DFT results

r2SCAN+rVV10 with HSE06 band edges gives Al incorporated on the Si sublattice in orthorhombic SiSe2 (Ibam, No. 72) (in the growth limit that most favours this defect) (remark: further charges may be stable) a formation energy in the +1 charge state with the Fermi level at the valence band maximum of 1.37 eV and a formation energy in the -1 charge state with the Fermi level at the valence band maximum of 1.52 eV.